C₁₁H₁₃FN₂O₅ (space group P1̄)
functional: r²SCAN+rVV10
EFG Vzz (F): 28.7 ×10²¹ V/m²
quadrupole asymmetry parameter for fluorine: 0.04

WCrIr₂ (space group I4/mmm), 193Ir Mössbauer spectrum
functional: DFT-r2SCAN
Ir isomer shift relative to Ir metal: 1.01 mm/s

CoNi₂Li (space group P4/mmm)
functional: MS1
E_form: 0.03 eV per atom

amorphous silicon magnesium oxynitride (Si₀.₈₄Mg₀.₁₆O₁.₁₂N₀.₄₈)
functional: r²SCAN+rVV10
remark: a learned potential made the glass
ρ: 2.70 g cm⁻³